Co2PdNi6 [C2/m, monoclinic] by PBEsol (remark: another spin order may be lower) → magnetic moment per formula unit 7.69 μB
Fe2BeSi [I4/mmm, tetragonal] by r2SCAN → magnetic moment per formula unit 0.00 μB
LiCeRh2P2 [P-3m1, trigonal] by r2SCAN → total magnetic moment 0.00 μB/formula unit
MgHgO2 [R-3m, rhombohedral] by HSEsol → total magnetic moment 0.00 μB per formula unit
CrCoSn2 [P2/m, monoclinic] by LDA (remark: another spin order may be lower) → net moment per formula unit 1.92 μB
Sc2WO6 [P2_1/c, monoclinic] by r2SCAN → total spin moment 0.00 μB/formula unit
NiSeS [P2/m, monoclinic] by r2SCAN → net moment 0.00 μB/formula unit
Nb6CoPt [Pm-3, cubic] by LDA → magnetic moment per formula unit 0.33 μB
K2OsI6 [P2_1/c, monoclinic] by r2SCAN → net moment 2.00 μB/formula unit
YSb3Se6 [P21/m] by r2SCAN+rVV10 → total magnetic moment 0.00 μB/formula unit
UGeS [P4/nmm, tetragonal] by r2SCAN → magnetic moment 0.00 μB/formula unit
Hf4V3Fe3W2 [R-3m, rhombohedral] by r2SCAN (remark: another spin order may be lower) → total magnetic moment 4.26 μB per formula unit
ZnSnP2 [Pna21] by HSE06 → total magnetic moment 0.00 μB/formula unit
C12H8FeMoN2O4 [P2_1/m, monoclinic] by r2SCAN+rVV10 → magnetic moment 4.00 μB per formula unit
BeMnAl2O6 [Pna2_1, orthorhombic] by HSE06 → net magnetic moment 0.00 μB per formula unit
Tl2Re3Cl18 [P1] by r2SCAN+rVV10 → net magnetic moment 0.00 μB per formula unit
SnBrF [Pmn2_1, orthorhombic] by r2SCAN+rVV10 → total magnetic moment 0.00 μB/formula unit
BaMnSb [P4/nmm, tetragonal] by HSEsol (remark: not the ground state) → total spin moment 4.10 μB/formula unit
Y2ZrSnO6 [C2, monoclinic] by r2SCAN → magnetic moment 0.00 μB per formula unit
Zr3TiTe4 [P-6m2, hexagonal] by r2SCAN → total spin moment 0.00 μB per formula unit
Mn3Sn2 [Pnma, orthorhombic] by PBEsol → net magnetic moment 6.58 μB/formula unit
RbLiZnCl4 [I-4] by r2SCANh → total spin moment 0.00 μB per formula unit
ThFeCo4Si3 [P6_3/m, hexagonal] by r2SCAN (remark: the magnetic order is undecided) → total spin moment 0.60 μB/formula unit
Ni3CuCd4Zn4 [Pm] by r2SCAN+rVV10 → magnetic moment 0.00 μB per formula unit
La8Ni4Br7 [C2/m, monoclinic] by r2SCAN (remark: the magnetic order is undecided) → total magnetic moment 0.00 μB per formula unit
KNbO3 [P4mm] by r2SCAN → magnetic moment 0.00 μB/formula unit
Zr4Zn2O [Fd-3m, cubic] by r2SCAN → net moment per formula unit 0.00 μB
Hf2Re3Fe [R-3m, rhombohedral] by PBEsol (remark: another spin order may be lower) → net magnetic moment 2.29 μB/formula unit
CaGa2O4 [P2_1, monoclinic] by r2SCAN+rVV10 → total spin moment per formula unit 0.00 μB
Ca(PF6)2 [R-3, rhombohedral] by r2SCAN → total magnetic moment 0.00 μB/formula unit
TlMnOSe [P4/nmm] by PBEsol+U+SOC (remark: another spin order may be lower) → total spin moment per formula unit 3.98 μB
BaNi2P4 [Immm] by r2SCAN → total spin moment 0.00 μB per formula unit